Computed values

According to r²SCAN, InMn8Ti3 (Cm, #8) has a Ti 3d contribution to N(E_F) in states per eV per Ti atom of 0.76, a Mn 3d contribution to N(E_F) in states per eV per Mn atom of 0.44, an In 5s contribution to N(E_F) in states per eV per In atom of 0.019 and an In 5p contribution to N(E_F) in states per eV per In atom of 0.19.
At the r2SCAN+rVV10 level, Nb2AgS4 (P3m1, #156) shows an Ag 4d contribution to N(E_F) in states per eV per Ag atom of 0.022, a Nb 4d contribution to N(E_F) in states per eV per Nb atom of 1.03 and a S 3p contribution to N(E_F) in states per eV per S atom of 0.13.
At the r²SCAN level, InZn5Ba6 (Cmmm, #65) shows a Ba 5d contribution to N(E_F) in states per eV per Ba atom of 0.78, a Zn 3d contribution to N(E_F) in states per eV per Zn atom of 0.004, an In 5s contribution to N(E_F) in states per eV per In atom of 0.048 and an In 5p contribution to N(E_F) in states per eV per In atom of 0.80.
At the r²SCAN level, In4AuAg3Sr2 (P-4m2, #115) shows a Sr 4d contribution to N(E_F) in states per eV per Sr atom of 0.53, an Ag 4d contribution to N(E_F) in states per eV per Ag atom of 0.056, an Au 5d contribution to N(E_F) in states per eV per Au atom of 0.091, an In 5s contribution to N(E_F) in states per eV per In atom of 0.050 and an In 5p contribution to N(E_F) in states per eV per In atom of 0.62.
According to r²SCAN, AuTi2C (R-3m, #166) has a Ti 3d contribution to N(E_F) in states per eV per Ti atom of 1.04, an Au 5d contribution to N(E_F) in states per eV per Au atom of 0.28 and a C 2p contribution to N(E_F) in states per eV per C atom of 0.090.
At the r²SCAN level, CeIr2Si (I41/amd) shows a Ce 5d contribution to N(E_F) in states per eV per Ce atom of 0.23, a Ce 4f contribution to N(E_F) in states per eV per Ce atom of 1.91, an Ir 5d contribution to N(E_F) in states per eV per Ir atom of 0.22 and a Si 3p contribution to N(E_F) in states per eV per Si atom of 0.13.
At the r²SCAN level, LaIrIn5 (P4/mmm) shows a La 5d contribution to N(E_F) in states per eV per La atom of 0.37, a La 4f contribution to N(E_F) in states per eV per La atom of 0.14, an Ir 5d contribution to N(E_F) in states per eV per Ir atom of 0.33, an In 5s contribution to N(E_F) in states per eV per In atom of 0.054 and an In 5p contribution to N(E_F) in states per eV per In atom of 0.22.
At the r²SCAN level, CrMn2Fe4 (P1) shows a Cr 3d contribution to N(E_F) in states per eV per Cr atom of 0.37, a Mn 3d contribution to N(E_F) in states per eV per Mn atom of 0.41 and a Fe 3d contribution to N(E_F) in states per eV per Fe atom of 0.48.
At the r²SCAN level, Pd2MgSc2 (Immm, #71) shows a Sc 3d contribution to N(E_F) in states per eV per Sc atom of 1.13 and a Pd 4d contribution to N(E_F) in states per eV per Pd atom of 0.12.
At the r²SCAN level, Ni6NbHf (P-6m2, #187) shows a Hf 5d contribution to N(E_F) in states per eV per Hf atom of 0.29, a Nb 4d contribution to N(E_F) in states per eV per Nb atom of 0.94 and a Ni 3d contribution to N(E_F) in states per eV per Ni atom of 0.39.
According to r²SCAN, AuFe2O (Ima2, #46) has a Fe 3d contribution to N(E_F) in states per eV per Fe atom of 0.52, an Au 5d contribution to N(E_F) in states per eV per Au atom of 0.042 and an O 2p contribution to N(E_F) in states per eV per O atom of 0.059.
At the r²SCAN level, Ir3Rh3V2 (P-6m2, #187) shows a V 3d contribution to N(E_F) in states per eV per V atom of 0.35, a Rh 4d contribution to N(E_F) in states per eV per Rh atom of 0.44 and an Ir 5d contribution to N(E_F) in states per eV per Ir atom of 0.36.